Simulation summary

## LiSeF5 (Cc), O on F's site, site 4a at 0.33 0.48 0.3, in the growth that favours it most
r2SCAN with HSE06 band edges results
E_f(q = 0, EF = E_VBM): 0.81 eV
E_f(q = -1, EF = E_VBM): 4.23 eV

## Mo6InSe8 Chevrel phase
DFT-r2SCAN results
mean Bader effective charge QB of In: 0.80 e
mean Bader effective charge QB of Mo: 0.86 e
mean Bader effective charge QB of Se: -0.74 e

## La–Hf–Sc–O glass (17 at.% La, 14.8 at.% Hf, 5.2 at.% Sc and 63 at.% O)
r2SCAN+rVV10 results
remark: a learned potential made the glass
high-frequency dielectric constant: 4.32
static dielectric constant (electronic + ionic): 24.0

## Ag3BO3 (silver orthoborate) (P63/mmc)
r2SCAN+rVV10 results
abs. cross section per particle volume (small sphere in water, 400–700 nm): 6.2 μm²/μm³
abs. cross section per particle volume (small sphere in water, 700–1350 nm): 2.6 μm²/μm³

## lutetium tungsten oxide (LuWO4) (Cmmm)
DFT-r2SCAN results
heat of formation: -2.82 eV/atom

## film of bct In (101) on trigonal GeO2 (10-10)
r2SCAN+rVV10 with HSE06 band edges results
remark: this method failed a lab check: a barrier's change between two metals on one substrate
barrier height ΦBn: 1.79 eV
barrier height ΦBp: 3.64 eV

## intermetallic CrIr8 (I4/mmm)
DFT-r2SCAN results
real relative permittivity (n² − k²) at 633 nm: -13
imaginary part of the dielectric function at 633 nm: 44

## Cu2Ag3Zn4 (C2/m)
DFT-r2SCAN results
width of the hyperbolic region: 0.00 eV
absorptive part ε2 of the interband dielectric function averaged from 800 to 2500 nm: 40

## La2GaAlO6 (C2/m)
DFT-r2SCAN results
energy spacing of the two uppermost valence bands: 0.11 eV

## MoS2/PbI2 bilayer
HSE06 with r2SCAN's spin-orbit shift results
calculated bandgap of PbI2: 2.54 eV
calculated bandgap of MoS2: 2.07 eV

## Al4Pt2GaGe (P-6m2)
DFT-HSE06 results
near-Fermi-level density of states (DOS, window half-width ≈ 0.2 eV): 0.248 states/eV per atom

## Chevrel-phase Mo3CuS4 (P-1)
DFT-r2SCAN results
average volume per atom: 17.1 Å3/atom